First-principles data

According to HSE06 + SOC, GeIr₂Se₅ in #10 has a relaxation-time-normalized electrical conductivity of the undoped crystal at 900 K of 0.0030 ×10¹⁸ per Ω m s. According to HSE06 + SOC, YB2C2 in P4/mbm has a relaxation-time-normalized electrical conductivity of the undoped crystal at 300 K of 610 ×10¹⁸ per Ω m s, a relaxation-time-normalized electrical conductivity of the undoped crystal at 600 K of 600 ×10¹⁸ per Ω m s and a relaxation-time-normalized electrical conductivity of the undoped crystal at 900 K of 600 ×10¹⁸ per Ω m s. At the r2SCAN + SOC level, antimony telluride in #12 (remark: The undoped crystal's own electrons and holes change the coefficient by 10 μV/K or more up to 10¹⁹ per cm³ at 600 K and up to 10²⁰ at 900 K, and the second set's often at heavier doping and lower temperature too. Those values, of which some even have their sign reversed, hang on the gap, and on giving electrons and holes the same relaxation time. r2SCAN usually makes a gap too narrow. HSE06 gives these bands a gap of 0.38 eV) shows an undoped electrical conductivity over relaxation time along the best-conducting direction at 300 K of 0.029 ×10¹⁸ per Ω m s, an undoped electrical conductivity over relaxation time along the best-conducting direction at 600 K of 0.86 ×10¹⁸ per Ω m s, an undoped electrical conductivity over relaxation time along the best-conducting direction at 900 K of 3.3 ×10¹⁸ per Ω m s, a σ_2/τ (undoped, 300 K) of 0.021 ×10¹⁸ per Ω m s, a σ_2/τ (undoped, 600 K) of 0.62 ×10¹⁸ per Ω m s and a σ_2/τ (undoped, 900 K) of 2.5 ×10¹⁸ per Ω m s. At the HSE06 + SOC level, ZnIr₂Se₄ in #227 shows a relaxation-time-normalized electrical conductivity of the undoped crystal at 900 K of 0.0014 ×10¹⁸ per Ω m s. At the r2SCAN + SOC level, Ca₄BiNTe in #63 (remark: The undoped crystal's own electrons and holes change the coefficient by 10 μV/K or more up to 10¹⁸ per cm³ at 900 K, and the second set's often at heavier doping and lower temperature too. Those values hang on the gap, and on giving electrons and holes the same relaxation time. r2SCAN usually makes a gap too narrow. HSE06 gives these bands a gap of 0.87 eV) shows a relaxation-time-normalized electrical conductivity of the undoped crystal at 300 K of 8.2e-06 ×10¹⁸ per Ω m s, a relaxation-time-normalized electrical conductivity of the undoped crystal at 600 K of 0.0075 ×10¹⁸ per Ω m s and a relaxation-time-normalized electrical conductivity of the undoped crystal at 900 K of 0.096 ×10¹⁸ per Ω m s. According to r2SCAN + SOC, ordered SnTe₀.₂S₀.₈ in #12 (remark: The undoped crystal's own electrons and holes change the coefficient by 10 μV/K or more up to 10¹⁹ per cm³ at 300 K, up to 10¹⁹ at 600 K and up to 10²⁰ at 900 K, and the second set's often at heavier doping and lower temperature too. Those values hang on the gap, and on giving electrons and holes the same relaxation time. r2SCAN can close a real gap. HSE06 gives these bands no gap) has a smallest eigenvalue of the σ/τ tensor at zero doping and 600 K of 4.0 ×10¹⁸ per Ω m s and a smallest eigenvalue of the σ/τ tensor at zero doping and 900 K of 8.4 ×10¹⁸ per Ω m s. According to r2SCAN + SOC, C₆H₄Cu₂N₄S₂ in #14 (remark: The undoped crystal's own electrons and holes change the coefficient by 10 μV/K or more up to 10¹⁹ per cm³ at 900 K, and the second set's often at heavier doping and lower temperature too. Those values hang on the gap, and on giving electrons and holes the same relaxation time. r2SCAN usually makes a gap too narrow. HSE06 gives these bands a gap of 2.05 eV) has an undoped electrical conductivity over relaxation time along the best-conducting direction at 600 K of 0.0012 ×10¹⁸ per Ω m s, an undoped electrical conductivity over relaxation time along the best-conducting direction at 900 K of 0.053 ×10¹⁸ per Ω m s, a σ_2/τ (undoped, 600 K) of 0.00036 ×10¹⁸ per Ω m s and a σ_2/τ (undoped, 900 K) of 0.016 ×10¹⁸ per Ω m s. At the r2SCAN + SOC level, SrMg₂Bi₂ in #164 (remark: The undoped crystal's own electrons and holes change the coefficient by 10 μV/K or more up to 10¹⁸ per cm³ at 600 K and up to 10¹⁹ at 900 K, and the second set's often at heavier doping and lower temperature too. Those values hang on the gap, and on giving electrons and holes the same relaxation time. r2SCAN usually makes a gap too narrow. HSE06 gives these bands a gap of 0.50 eV) shows a relaxation-time-normalized electrical conductivity of the undoped crystal at 300 K of 1.7e-05 ×10¹⁸ per Ω m s, a relaxation-time-normalized electrical conductivity of the undoped crystal at 600 K of 0.020 ×10¹⁸ per Ω m s and a relaxation-time-normalized electrical conductivity of the undoped crystal at 900 K of 0.26 ×10¹⁸ per Ω m s. At the r2SCAN + SOC level, ordered Hg₀.₅Cd₀.₅S in #31 (remark: The undoped crystal's own electrons and holes change the coefficient by 10 μV/K or more up to 10¹⁸ per cm³ at 600 K and up to 10¹⁹ at 900 K, and the second set's often at heavier doping and lower temperature too. Those values, of which some even have their sign reversed, hang on the gap, and on giving electrons and holes the same relaxation time. r2SCAN usually makes a gap too narrow. HSE06 gives these bands a gap of 1.25 eV) shows a relaxation-time-normalized electrical conductivity of the undoped crystal at 600 K of 0.0078 ×10¹⁸ per Ω m s and a relaxation-time-normalized electrical conductivity of the undoped crystal at 900 K of 0.12 ×10¹⁸ per Ω m s. According to r2SCAN + SOC, Cu2ZnSiTe2Se2 in C2 (remark: The undoped crystal's own electrons and holes change the coefficient by 10 μV/K or more up to 10¹⁸ per cm³ at 600 K and up to 10¹⁹ at 900 K, and the second set's often at heavier doping and lower temperature too. Those values, of which some even have their sign reversed, hang on the gap, and on giving electrons and holes the same relaxation time. r2SCAN usually makes a gap too narrow. HSE06 gives these bands a gap of 1.24 eV) has an undoped electrical conductivity over relaxation time along the best-conducting direction at 600 K of 0.0083 ×10¹⁸ per Ω m s, an undoped electrical conductivity over relaxation time along the best-conducting direction at 900 K of 0.14 ×10¹⁸ per Ω m s, a σ_2/τ (undoped, 600 K) of 0.0080 ×10¹⁸ per Ω m s, a σ_2/τ (undoped, 900 K) of 0.14 ×10¹⁸ per Ω m s, a smallest eigenvalue of the σ/τ tensor at zero doping and 600 K of 0.0073 ×10¹⁸ per Ω m s and a smallest eigenvalue of the σ/τ tensor at zero doping and 900 K of 0.12 ×10¹⁸ per Ω m s. At the r2SCAN + SOC level, protactinium oxytribromide in #12 shows an undoped electrical conductivity over relaxation time along the best-conducting direction at 900 K of 0.00029 ×10¹⁸ per Ω m s, a σ_2/τ (undoped, 900 K) of 4.7e-05 ×10¹⁸ per Ω m s and a smallest eigenvalue of the σ/τ tensor at zero doping and 900 K of 2.7e-05 ×10¹⁸ per Ω m s. According to r2SCAN + SOC, GST124 in #160 (remark: The undoped crystal's own electrons and holes change the coefficient by 10 μV/K or more up to 10¹⁹ per cm³ at 300 K, up to 10²⁰ at 600 K and up to 10²⁰ at 900 K, and the second set's often at heavier doping and lower temperature too. Those values hang on the overlap, and on giving electrons and holes the same relaxation time. r2SCAN can close a real gap. HSE06 gives these bands no gap) has a relaxation-time-normalized electrical conductivity of the undoped crystal at 300 K of 3.4 ×10¹⁸ per Ω m s, a relaxation-time-normalized electrical conductivity of the undoped crystal at 600 K of 6.1 ×10¹⁸ per Ω m s and a relaxation-time-normalized electrical conductivity of the undoped crystal at 900 K of 9.8 ×10¹⁸ per Ω m s.